Crystal & Space group & Functional & Result \\
\hline
MgSn3Br8 & C222 & r2SCAN+rVV10 & average net Bader charge per Mg atom 1.71 e; average net Bader charge per Sn atom 1.19 e; average net Bader charge per Br atom -0.66 e \\
Sc2ZrFe & Imm2 & r2SCAN & average net Bader charge per Sc atom 1.18 e; average net Bader charge per Zr atom -0.22 e; average net Bader charge per Fe atom -2.14 e \\